PET-OMat-S (machine-learned potential) gives YCoNi3Sn (space group P2/m) a volume of 15.2 Å³ per atom.
r²SCAN+rVV10 predicts that Cu₂Sb₂Se₅ (space group C2/m) has an interband ε2 (0.5 eV) of 26, an interband ε2 (0.75 eV) of 14, an interband ε2 (1 eV) of 8.0, an interband ε2 (1.25 eV) of 8.8, an interband ε2 (1.5 eV) of 6.6 and an interband ε2 (2 eV) of 8.6.
r2SCAN gives LaVO₄ (space group P4/nbm) a quadrupole coupling size (V) of 7.75 MHz, a highest NQR line (V) of 1.66 MHz, a field gradient Vzz (O) of -3.54 ×10²¹ V/m², a field gradient's asymmetry (O) of 0.66, a quadrupole coupling size (O) of 2.19 MHz and a highest NQR line (O) of 0.613 MHz.
GW (G0W0 from PBE) gives C40 CrSi₂ (space group P6₂22) (-0.5% [0001] uniaxial strain) a theoretical smallest direct gap of 0.681 eV. Experiment gives unstrained CrSi2 (P6222) a smallest direct gap of 0.67 eV (optical absorption).
r²SCAN+rVV10 gives C6H6N4NiS2 (space group P212121) a mean Bader charge (Ni) of 1.26 e, a mean Bader charge (C) of 0.53 e, a mean Bader charge (N) of -1.38 e, a mean Bader charge (H) of 0.11 e and a mean Bader charge (S) of 0.19 e.
r²SCAN+rVV10 gives Ca₂LaInTe₄ (space group P2/m) a mean phonon frequency of 102 cm-1, a Debye temperature of the mean phonon frequency of 196 K, a widest phonon gap of 0 cm-1, a zero point energy of 19.0 meV/atom and an isochoric specific heat at 298 K of 0.231 J/(g K).
r²SCAN+rVV10 with HSE06 band edges gives the ZrTe₂–1L arsenene interface (remark: this method failed a lab check: a barrier's change between two contacts, against spectra) an electron barrier of 1.345 eV and a hole barrier of 0.76 eV.
r²SCAN+rVV10 gives RbCl₃ (space group Pnma) an electron density of states mass of 15 m_e, an effective density of conduction states at 300 K of 1.4e+21 per cm³, a distance to the next conduction band of 0.00 eV, a hole mass of 4.5 m_e, a hole density of states mass of 7.4 m_e and an effective density of valence states at 300 K of 5e+20 per cm³.